Task: estimate the HSE06+D3 result for ScSiTe₃ (R3̄).
Answer: computed Eg 1.11 eV

Q: What does rVV10 give for 1T-platinum diselenide?
A: The near-Fermi-level density of states (DOS, window half-width ≈ 0.4 eV) is 0.303 states/eV per atom and the ω_max(Γ) of the simulation cell is 206.1 cm^-1.

Task: estimate the r²SCAN result for Ag₂GeS₂Te (Imm2).
Answer: softest optical mode frequency at q = 0 (negative if unstable) 29.30 cm^-1, κl,avg (300 K) 0.482 W m-1 K-1 and direction-averaged lattice contribution to the thermal conductivity at 300 K with every element isotopically pure 0.485 W m-1 K-1

As measured, SnS (Pnma) has a longitudinal speed of sound of 3715 m/s (ultrasonic pulse echo), a transverse speed of sound of 1701 m/s (ultrasonic pulse echo) and a Debye temperature of 198 K (from elastic constants, ultrasonic pulse echo).
Q: What does GGA-PBE give for α-tin monosulfide?
A: The speed of sound for longitudinal waves is 3.06 km s⁻¹, the vT is 1.83 km s⁻¹ and the ΘD is 200 K.

Q: What does r²SCAN+D4 give for La₂Au (Pnma)?
A: The total magnetic moment per atom is 0.00 μ_B/atom.

Q: What does r²SCAN give for Rh₄Sn₃Bi (Pm)?
A: The V/N is 19.2 Å^3/atom.

Q: What does r²SCAN+rVV10 give for TiWS₂Te₂ (P6̄m2) (ε_[112̄0] = -1%, uniaxial)?
A: The V/N is 22.2 Å^3/atom.

Task: estimate the r²SCAN result for SrZnSn (P6₃/mmc).
Answer: N(EF) with SOC 0.14 per eV per atom

Q: What does r²SCAN shifted to the HSE06 gap give for BiGa(SeO₃)₃ (P2₁2₁2₁)?
A: The refractive index na at 589 nm is 1.98, the index of refraction for b-polarized light (589 nm) is 2.01 and the n (E ∥ c, λ = 589 nm) is 1.98.

Task: estimate the GGA-PBEsol result for MgHg3SSe2Te (Cm) (+2.4% biaxial strain in the (100) plane).
Answer: softest optical mode frequency at q = 0 (negative if unstable) 24.63 cm^-1

Task: estimate the r²SCAN+rVV10 result for Rb₄EuBr₆ (R3̄c).
Answer: energy separation to the next valence band of the same spin 0.00 eV

Task: estimate the DD-RSH-CAM result for the hydrogen interstitial (Hᵢ) in lead uranate (PbUO₄) (Pbcm).
Answer: (+/0) charge transition level above the VBM 1.72 eV and (+/0) charge transition level below the CBM 2.39 eV